Calculated properties

Q: What does r2SCAN shifted to the HSE06 gap give for monoclinic KScH<sub>2</sub>As<sub>2</sub>O<sub>8</sub> [C2/c]?
A: The lowest photon energy with direct absorption coefficient α<sub>dir</sub> ≥ 1 μm⁻¹ is 6.55 eV, the calculated absorption edge offset above E<sub>g</sub> is 0.40 eV, the lowest photon energy with direct absorption coefficient α<sub>dir</sub> ≥ 10 μm⁻¹ is 6.98 eV, the coefficient of direct absorption for 589 nm light is 0.00 per μm and the theoretical maximum power conversion efficiency of a 0.5 μm thick solar cell from direct absorption is 0.0 %.

Q: What does r2SCAN shifted to the HSE06 gap give for calcium-ferrite-type CaGa2O4 [Pnma]?
A: The lowest photon energy with direct absorption coefficient α<sub>dir</sub> ≥ 1 μm⁻¹ is 5.25 eV, the calculated absorption edge offset above E<sub>g</sub> is 0.17 eV, the lowest photon energy with direct absorption coefficient α<sub>dir</sub> ≥ 10 μm⁻¹ is 6.03 eV, the coefficient of direct absorption for 589 nm light is 0.00 per μm and the theoretical maximum power conversion efficiency of a 0.5 μm thick solar cell from direct absorption is 0.0 %.

Task: estimate the r2SCAN+U shifted to the HSE06 gap result for NaMnBrF2 [P21/m].
Answer: lowest photon energy with direct absorption coefficient α<sub>dir</sub> ≥ 1 μm⁻¹ 5.09 eV, calculated absorption edge offset above E<sub>g</sub> 0.20 eV, lowest photon energy with direct absorption coefficient α<sub>dir</sub> ≥ 10 μm⁻¹ 5.93 eV, coefficient of direct absorption for 589 nm light 0.00 per μm and theoretical maximum power conversion efficiency of a 0.5 μm thick solar cell from direct absorption 0.0 %

Q: What does r2SCAN shifted to the HSE06 gap give for tetragonal La<sub>2</sub>O<sub>2</sub>Se [I4/mmm]?
A: The lowest photon energy with direct absorption coefficient α<sub>dir</sub> ≥ 1 μm⁻¹ is 3.57 eV, the calculated absorption edge offset above E<sub>g</sub> is 0.12 eV, the lowest photon energy with direct absorption coefficient α<sub>dir</sub> ≥ 10 μm⁻¹ is 3.81 eV, the coefficient of direct absorption for 589 nm light is 0.00 per μm and the theoretical maximum power conversion efficiency of a 0.5 μm thick solar cell from direct absorption is 0.9 %.

Task: estimate the r2SCAN shifted to the HSE06 gap result for rhombohedral Cs<sub>2</sub>MgZnF<sub>6</sub> [R-3m].
Answer: lowest photon energy with direct absorption coefficient α<sub>dir</sub> ≥ 1 μm⁻¹ 8.58 eV, calculated absorption edge offset above E<sub>g</sub> 0.89 eV, lowest photon energy with direct absorption coefficient α<sub>dir</sub> ≥ 10 μm⁻¹ 9.13 eV, coefficient of direct absorption for 589 nm light 0.00 per μm and theoretical maximum power conversion efficiency of a 0.5 μm thick solar cell from direct absorption 0.0 %

Task: estimate the r2SCAN+rVV10 shifted to the HSE06 gap result for triclinic C<sub>16</sub>H<sub>15</sub>AgClN<sub>3</sub> [P-1].
Answer: lowest photon energy with direct absorption coefficient α<sub>dir</sub> ≥ 1 μm⁻¹ 3.53 eV, calculated absorption edge offset above E<sub>g</sub> 0.02 eV, lowest photon energy with direct absorption coefficient α<sub>dir</sub> ≥ 10 μm⁻¹ 3.96 eV, coefficient of direct absorption for 589 nm light 0.00 per μm and theoretical maximum power conversion efficiency of a 0.5 μm thick solar cell from direct absorption 0.7 %

Task: estimate the r2SCAN+rVV10 shifted to the HSE06 gap result for trigonal TlCaBiCl<sub>6</sub> [P-31c].
Answer: lowest photon energy with direct absorption coefficient α<sub>dir</sub> ≥ 1 μm⁻¹ 4.48 eV, calculated absorption edge offset above E<sub>g</sub> 0.08 eV, lowest photon energy with direct absorption coefficient α<sub>dir</sub> ≥ 10 μm⁻¹ 4.78 eV, coefficient of direct absorption for 589 nm light 0.00 per μm and theoretical maximum power conversion efficiency of a 0.5 μm thick solar cell from direct absorption 0.0 %

Task: estimate the r2SCAN shifted to the HSE06 gap result for hexagonal Ba<sub>5</sub>Re<sub>3</sub>O<sub>15</sub>(NO<sub>3</sub>) [P6<sub>3</sub>cm].
Answer: lowest photon energy with direct absorption coefficient α<sub>dir</sub> ≥ 1 μm⁻¹ 4.30 eV, calculated absorption edge offset above E<sub>g</sub> 0.32 eV, lowest photon energy with direct absorption coefficient α<sub>dir</sub> ≥ 10 μm⁻¹ 4.73 eV, coefficient of direct absorption for 589 nm light 0.00 per μm and theoretical maximum power conversion efficiency of a 0.5 μm thick solar cell from direct absorption 0.0 %

Q: What does r2SCAN shifted to the HSE06 gap give for tetragonal Li<sub>2</sub>EuScF<sub>8</sub> [I-4]?
A: The lowest photon energy with direct absorption coefficient α<sub>dir</sub> ≥ 1 μm⁻¹ is 5.40 eV, the calculated absorption edge offset above E<sub>g</sub> is 0.00 eV, the lowest photon energy with direct absorption coefficient α<sub>dir</sub> ≥ 10 μm⁻¹ is 6.89 eV, the coefficient of direct absorption for 589 nm light is 0.00 per μm and the theoretical maximum power conversion efficiency of a 0.5 μm thick solar cell from direct absorption is 0.0 %.

Task: estimate the r2SCAN shifted to the HSE06 gap result for orthorhombic Cs<sub>2</sub>RbHgF<sub>5</sub> [Immm].
Answer: lowest photon energy with direct absorption coefficient α<sub>dir</sub> ≥ 1 μm⁻¹ 5.80 eV, calculated absorption edge offset above E<sub>g</sub> 1.55 eV, lowest photon energy with direct absorption coefficient α<sub>dir</sub> ≥ 10 μm⁻¹ 5.95 eV, coefficient of direct absorption for 589 nm light 0.00 per μm and theoretical maximum power conversion efficiency of a 0.5 μm thick solar cell from direct absorption 0.0 %

Task: estimate the r2SCAN+U+rVV10 shifted to the HSE06 gap result for trigonal MnSn<sub>2</sub>F<sub>6</sub> [P-3m1].
Answer: lowest photon energy with direct absorption coefficient α<sub>dir</sub> ≥ 1 μm⁻¹ 4.16 eV, calculated absorption edge offset above E<sub>g</sub> 0.33 eV, lowest photon energy with direct absorption coefficient α<sub>dir</sub> ≥ 10 μm⁻¹ 4.91 eV, coefficient of direct absorption for 589 nm light 0.00 per μm and theoretical maximum power conversion efficiency of a 0.5 μm thick solar cell from direct absorption 0.0 %

Q: What does r2SCAN+rVV10 shifted to the HSE06 gap give for monoclinic Cs<sub>3</sub>Pr<sub>2</sub>YSe<sub>6</sub> [C2/m] (remark: 4f levels left out)?
A: The lowest photon energy with direct absorption coefficient α<sub>dir</sub> ≥ 1 μm⁻¹ is 3.14 eV, the calculated absorption edge offset above E<sub>g</sub> is 0.55 eV, the lowest photon energy with direct absorption coefficient α<sub>dir</sub> ≥ 10 μm⁻¹ is 3.26 eV, the coefficient of direct absorption for 589 nm light is 0.00 per μm and the theoretical maximum power conversion efficiency of a 0.5 μm thick solar cell from direct absorption is 2.8 %.